Simulation summary

r2SCAN meta-GGA run on rhombohedral Ca2Y2Au3 [R-3m] finished: closest Y–Au contact distance = 2.91 angstrom, closest Ca–Au contact distance = 3.08 angstrom
r2SCAN meta-GGA run on orthorhombic FeCo2 [Cmcm] finished: closest Fe–Co contact distance = 2.42 angstrom, first-neighbor distance r(Co–Co) = 2.44 angstrom